Simulation summary

* AgIn5Te8 (P-42m): r2SCAN+rVV10 and r2SCAN (remark: signs depend on the cell's orientation) e14 -0.16 C/m², e36 -0.18 C/m²
* Ag3FeF8 (P1): PBEsol+U (remark: signs depend on the cell's orientation) e11 -0.01 C/m², e12 0.02 C/m², e13 -0.01 C/m², e14 -0.01 C/m², e15 0.00 C/m², e16 0.02 C/m²
* KSmP2S6 (P21): r2SCAN meta-GGA (remark: signs depend on the cell's orientation) e14 -0.05 C/m², e16 0.08 C/m², e21 0.17 C/m², e22 0.03 C/m², e23 0.04 C/m², e25 -0.07 C/m²
* (H3O)LiSO4 (Pna21): r2SCAN meta-GGA (remark: signs depend on the cell's orientation) e15 0.12 C/m², e24 -0.01 C/m², e31 -0.13 C/m², e32 -0.16 C/m², e33 -0.13 C/m²
* TiMnRuSb (F-43m): r2SCAN meta-GGA (remark: signs depend on the cell's orientation) e14 -0.21 C/m²
* Al11O15N (P1): r2SCAN meta-GGA (remark: signs depend on the cell's orientation) e11 0.02 C/m², e12 0.01 C/m², e13 0.02 C/m², e14 0.02 C/m², e15 -0.03 C/m², e16 0.17 C/m²
* tetragonal inverse spinel Mg2SnO4: r2SCAN meta-GGA (remark: signs depend on the cell's orientation) e14 0.01 C/m²
* SrPbSiO4 (P212121): r2SCAN meta-GGA (remark: signs depend on the cell's orientation) e14 0.22 C/m², e25 0.03 C/m², e36 0.32 C/m²